Computed values

crystal; symmetry; functional; result
Ti2AlKO6; C2/c, monoclinic; r2SCAN meta-GGA; unit cell volume (Z = 4) 592.6 Å³
TiTaGe2; Pmmm; DFT (PBEsol); cell volume V (Z = 1) 63.44 Å³
Al5AgCu4; P4/mmm, tetragonal; r2SCAN meta-GGA; "cell volume V 137.4 Å³; number of atoms in the cell 10; volume per atom 13.74 Å³"
dichromium nitride (Cr2N); I41/amd, tetragonal; PET-OMat-S (machine-learned potential); conventional cell volume (Z = 4) 116.9 Å³
LaScHf2N4; R-3m; r2SCAN meta-GGA; "unit cell volume (hexagonal axes, 24 atoms) 308.9 Å³; volume per atom 12.87 Å³"
Sn3TiS8; R-3m, rhombohedral; DFT (PBEsol); "volume of the unit cell (hexagonal axes) 802.2 Å³; number of atoms in the cell 36"
Bi2Sb2Te3Se3; R-3m, rhombohedral; r²SCAN+D4; "volume of the conventional unit cell (hexagonal axes) 936.0 Å³; number of formula units Z 3"
cubic CoSe2; Pa-3; MS2; volume of the conventional unit cell (Z = 4) 199.9 Å³